- CoNdSi₂ (space group No. 63): phonons alone in r2SCAN, at 300 K electron MFP at room temperature (r²SCAN, incl. SOC correction if any) 4.2 nm, ρph(300 K) 34.43 μΩ-cm
- CoGe₂Th (space group No. 63): the Boltzmann equation for a metal (on r2SCAN's electron-phonon coupling, with PBEsol's spin-orbit correction) electron MFP at room temperature (r²SCAN, incl. SOC correction if any) 5.8 nm, ρph(300 K) 30.67 μΩ-cm, r2SCAN square-wire resistivity ρ (w = 8 nm, T = 300 K, any SOC correction included) 33.8 μΩ-cm, Drude relaxation time at room temperature (r2SCAN, with any spin-orbit correction) 10.7 fs, maximum-to-minimum directional resistivity ratio from r2SCAN with any spin-orbit coupling correction 3.60, phonon-limited resistivity at room temperature along the most conductive direction (r2SCAN, with any spin-orbit correction) 20.90 μΩ-cm